DFT results

| Formula | Symmetry | Theory | Remark | Result |
|---|---|---|---|---|
| CuTi | Cmcm | GGA-PBEsol | - | cell volume (Z = 4) 110.3 Å³ |
| Cu₃AgP₈ | #4 | r²SCAN | - | volume of the conventional unit cell (Z = 2) 400.6 Å³ |
| ScAlO₃ | #140 | GGA-PBEsol | - | unit cell volume 186.6 Å³; number of atoms in the cell 20 |
| xenotime-type LuAsO₄ | - | r²SCAN | - | cell volume V 301.7 Å³; number of atoms in the cell 24; volume per atom 12.57 Å³ |
| Al₄C₂Sn | #160 | PET-MAD-S 1.6 (machine-learned potential) | - | cell volume V (hexagonal axes) 317.3 Å³; number of atoms in the cell 21; volume per atom 15.11 Å³ |
| CuAu-ordered CuInS₂ | #115 | PET-OMat-S (machine-learned potential) | - | unit cell volume (Z = 1) 86.92 Å³; volume per atom 21.73 Å³ |
| B1 HfC | - | PET-OMATPES (a learned potential that was trained on r2SCAN), at its own relaxed structure and not DFT's | - | unit-cell volume (Z = 4) 99.52 Å³ |
| Pb₃SnTi₂O₉ | #8 | SevenNet-l3i5+D3(BJ) (machine-learned potential) | - | unit cell volume 392.0 Å³; number of formula units Z 2 |
| 1T-TiS2 | P-3m1 | GFN1-xTB (tight binding) | doubtful: it relaxed to a cell whose proportions differ from the given one's by over 8% | unit-cell volume 51.96 Å³; number of atoms in the cell 3; volume per atom 17.32 Å³ |
| PbInNbS₂ | #38 | r²SCAN | - | volume of the conventional unit cell (Z = 4) 459.8 Å³ |
| SrNdIO₆ | #163 | r²SCAN | - | volume of the conventional unit cell (18 atoms) 282.8 Å³ |
| HfSiO4 | I41/amd | r2SCAN+D3(BJ) | - | unit cell volume 257.0 Å³; number of formula units Z 4 |
| SnGe4 | R3m | GGA-PBE | - | unit-cell volume (hexagonal axes) 790.4 Å³; number of formula units Z 6; volume per atom 26.35 Å³ |
| VW₄MnZn₆Al₁₂ | #6 | vdW-DF-cx | - | unit cell volume 345.8 Å³; number of formula units Z 1; volume per atom 14.41 Å³ |
| Pb₃SeTe₂ | #139 | revTPSS | - | conventional cell volume 392.8 Å³; number of atoms in the cell 12 |
| InGaAs2 | Cm | MACE-MPA-0 (machine-learned potential) | - | unit-cell volume (16 atoms) 429.1 Å³; volume per atom 26.82 Å³ |
| zircon-type YAsO4 | I41/amd | LDA | - | unit cell volume 303.4 Å³; number of formula units Z 4 |
| Cs₂AgCl₇ | #139 | PET-OMat-S (machine-learned potential) | - | volume of the conventional unit cell (20 atoms) 669.5 Å³ |
| Ag₈Cu | #12 | GGA-PBEsol | - | unit-cell volume (Z = 2) 289.4 Å³ |
| SiTe | #5 | r2SCAN+D3(BJ) | - | conventional cell volume (8 atoms) 246.4 Å³ |
| SnGeO₂ | #36 | optB88-vdW | - | conventional cell volume 271.9 Å³; number of formula units Z 4; volume per atom 17.00 Å³ |
| NbRh₂Zn | #139 | PET-OMat-S (machine-learned potential) | - | unit cell volume 119.7 Å³; number of atoms in the cell 8; volume per atom 14.96 Å³ |
| InS | #166 | r2SCAN+rVV10 | - | cell volume V (hexagonal axes, 12 atoms) 280.2 Å³ |
| In₅P₃As₂ | #160 | GFN1-xTB (tight binding) | - | cell volume (hexagonal axes) 813.6 Å³; number of atoms in the cell 30 |
| CaAuAgSiGe | #20 | r2SCAN+D3(BJ) | - | cell volume 383.7 Å³; number of formula units Z 4 |
| MgZnSSe | #25 | GGA-PBE | - | conventional cell volume (4 atoms) 93.49 Å³ |
| C₈H₉NO₆ | #7 | r2SCAN+rVV10 | - | unit cell volume 449.8 Å³; number of atoms in the cell 48 |
| HfB | #63 | r²SCAN | - | volume of the conventional unit cell (8 atoms) 103.3 Å³ |
| wurtzite InN | - | PBE+D3(BJ) | - | unit cell volume (Z = 2) 63.02 Å³ |
| LiPdCd₂ | #225 | r²SCAN | - | unit cell volume (Z = 4) 272.6 Å³; volume per atom 17.04 Å³ |
| Mo₁₅Sn₂Se₁₉ | #167 | GFN1-xTB (tight binding) | - | cell volume V (hexagonal axes) 4860 Å³; number of atoms in the cell 216 |
| NdPd₂Sn₂ | #139 | GGA-PBEsol | - | conventional cell volume (10 atoms) 221.9 Å³ |